With r²SCAN, we obtain for monoclinic ZnRh₂Ni₈ [No. 12] a minimum Ni–Ni interatomic distance of 2.44 Å, a minimum Ni–Rh interatomic distance of 2.48 Å and a minimum Ni–Zn interatomic distance of 2.50 Å.

Calculations on orthorhombic Al₂NiRh [No. 51] with r²SCAN yield a lattice parameter along the a axis of 4.157 Å, a cell length b of 2.902 Å, a lattice parameter c of 8.316 Å, a theoretical density of 7.136 g/cc and an average nearest-neighbor distance of 2.499 Å.

Calculations on monoclinic SnGe₂Se₆ [No. 12] with optB88-vdW yield an electronic DOS in a window of about ±0.2 eV centered on the Fermi energy of 0.457 states/eV per atom.

With r²SCAN, we obtain for monoclinic SnCa₅S₆ [No. 12] a hole effective mass along a direction 4° from [101] of 1.5 mₑ, a b-axis hole effective mass of 4.5 mₑ and a hole effective mass along a direction 4° from [101̄] of 5.3 mₑ.

With r2SCAN+rVV10, we obtain for tetragonal MgLa₅Te₈ [No. 82] a magnesium electric field gradient (Vzz) of 1.77 ×10²¹ V/m², an asymmetry parameter of the electric field gradient at Mg of 0.00, an absolute value of the nuclear quadrupole coupling constant of magnesium of 8.51 MHz and a highest NQR transition frequency for Mg of 2.55 MHz.

Calculations on orthorhombic AuCuCa₂ [No. 38] with r²SCAN yield a Bader partial charge averaged over Ca sites of 1.35 e, a Bader partial charge averaged over Cu sites of -1.04 e and a Bader partial charge averaged over Au sites of -1.67 e.

With r²SCAN, we obtain for orthorhombic Li₇H₅O [No. 63] a minimum Li–H interatomic distance of 1.86 Å and a minimum Li–O interatomic distance of 1.86 Å.

Calculations on cubic Fe₇Ge [No. 225] with r²SCAN yield a volume of 12.2 Å3/atom.

With r2SCAN+rVV10, we obtain for Im-3m V(100) on Pm-3m CsPbF3(100) (remark: this method failed a lab check: work of separation) an ideal work of separation of 1.53 J/m^2.

With r2SCAN shifted to the HSE06 gap, we obtain for hexagonal AlYCO [No. 186] a calculated energy difference ΔE (absorption onset minus band gap) of 0.92 eV, a direct absorption onset at α = 10 μm⁻¹ of 3.49 eV, a coefficient of direct absorption for 589 nm light of 0.00 per μm and a theoretical maximum power conversion efficiency of a 0.5 μm thick solar cell from direct absorption of 2.0 %.

Calculations on monoclinic vanadium dioxide fluoride (VO₂F) [No. 9] with r2SCAN with spin–orbit coupling yield a spin splitting ΔEVB of 0.00 meV and a magnitude of the conduction-band spin splitting of 22 meV.

Calculations on orthorhombic AlGa₂CuIr₂Ti₃ [No. 38] with HSE yield an electronic DOS in a window of about ±0.2 eV centered on the Fermi energy of 0.261 states/eV per atom.